compound  symmetry  system  functional  remark  result
rhombohedral Cs2O (0001) with a rock-salt MgO (100) overlayer  -  -  r2SCAN+rVV10  -  W_sep 0.245 J/m2; shortest nearest-neighbour distance across the interface 3.66 Å; interface dipole 0.222 eV
Ca4HoO(BO3)3  Cm  absolute temperature 300 K  r²SCAN  -  cubic anharmonicity of the forces at classical thermal amplitudes as a percentage of the harmonic term 14
Sr2InTiS5  Cmc21  -  r²SCAN  -  B/G 1.74; longitudinal sound velocity 4.69 km/s; sound velocity vT (shear mode) 2.68 km/s; average acoustic velocity 2.97 km/s; Debye temp. 310 K; κ_min 0.69 W/m-K
BaAuGeTe3  P2_1/m  -  r2SCAN+rVV10  -  cell volume per atom 31.1 Å^3/atom
Ba2NbMoN5  Cmc2_1  -  r²SCAN  -  electron effective mass mn* (density of states) 3.4 m0; electron effective density of states (Nc) at 300 K 1.6e+20 per cm³; energy offset of the second conduction band from the first 0.00 eV; hole mass 2.2 m0; hole density-of-states effective mass 3.7 m0; 300 K effective density of valence-band states NV 1.8e+20 per cm³
cuprite Cu2O  -  Mo_i diffusion, +2 charge state  r²SCAN  The search reached its limit of time before it had tried every likely hop, so a lower path is likelier than usual  migration energy (Em) for three-dimensional transport 1.33 eV
TiTe3  P4/mmm  +2% biaxial strain in the (110) plane  SCAN+rVV10  -  cell volume per atom 29.1 Å^3/atom
Hf2ZrAlN  Cmcm  -  r²SCAN  -  reflectivity (450 nm) 46 %; reflectivity (550 nm) 48 %; reflectivity (633 nm) 48 %; reflectivity (650 nm) 48 %